Computed values

Cu3Ru (P-6m2)
functional: mBEEF
unit cell volume (4 atoms): 48.34 Å³
volume per atom: 12.09 Å³

Fe2LiF6 (P42/mnm)
functional: r2SCAN+U
unit cell volume (Z = 2): 198.5 Å³

rhombohedral KO3I (R3m)
functional: PBEsol
unit cell volume (hexagonal axes, Z = 3): 256.3 Å³

SnGeSi7C3 (Cm)
functional: PET-OMat-S (machine-learned potential)
unit cell volume: 382.5 Å³
number of atoms in the cell: 24

CoScBN (P4/nmm)
functional: r2SCAN
unit-cell volume (Z = 2): 79.36 Å³

ZnSi4P4Br2 (R-3m)
functional: r2SCAN
unit cell volume (hexagonal axes, 33 atoms): 749.8 Å³
volume per atom: 22.72 Å³

MgSrSbBr (R-3m)
functional: r2SCAN+rVV10
conventional cell volume (hexagonal axes, 24 atoms): 761.5 Å³

Ta2CoNi5Al4 (I4/mmm)
functional: N12
unit cell volume (Z = 2): 294.6 Å³

Sn3ZrO8 (I-42m)
functional: rigid-ion Morse (force field)
unit cell volume: 274.5 Å³
number of formula units Z: 2
volume per atom: 11.44 Å³

Hf2Au8Al (Immm)
functional: r2SCAN
unit cell volume: 397.1 Å³
number of formula units Z: 2
volume per atom: 18.05 Å³

Na3Sb (Pmm2)
functional: LDA
unit cell volume: 107.2 Å³
number of formula units Z: 1
volume per atom: 26.79 Å³

Heusler InCu2Sc (Fm-3m)
functional: BLYP
unit cell volume (Z = 4): 276.4 Å³

BiYO4 (P2/c)
functional: PET-OMat-S+D3(BJ) (machine-learned potential)
conventional cell volume: 159.8 Å³
number of atoms in the cell: 12

InAlN2 (P4/mmm)
functional: PBEsol
cell volume (4 atoms): 42.74 Å³

GaInSeTe (Ima2)
functional: PBEsol
cell volume V: 420.0 Å³
number of formula units Z: 4
volume per atom: 26.25 Å³

YGdO2F2 (C2/m)
functional: r2SCANh
unit cell volume (24 atoms): 321.9 Å³
volume per atom: 13.41 Å³

SnAg4Se5 (I4/m)
functional: r2SCAN
conventional cell volume (Z = 2): 436.0 Å³
volume per atom: 21.80 Å³

PtCaSiN (P4/nmm)
functional: HSE06
volume of the conventional unit cell: 127.1 Å³
number of atoms in the cell: 8

TlBa2TaO6 (Fm-3m)
functional: r2SCAN
unit-cell volume: 599.2 Å³
number of atoms in the cell: 40

Al3InAsSb3 (Amm2)
functional: r2SCAN
cell volume V: 466.5 Å³
number of formula units Z: 2

MnSrCs2Br6 (P-3m1)
functional: HSE06
cell volume (Z = 1): 401.0 Å³

SnPb4SSe4 (R3m)
functional: PET-MAD-S 1.6 (machine-learned potential)
cell volume (hexagonal axes): 858.1 Å³
number of atoms in the cell: 30
volume per atom: 28.60 Å³

AlGa7P8 (P3m1)
functional: GFN1-xTB (tight binding)
unit cell volume: 358.1 Å³
number of atoms in the cell: 16

CuTi (P4mm)
functional: r2SCAN
unit cell volume (Z = 3): 85.32 Å³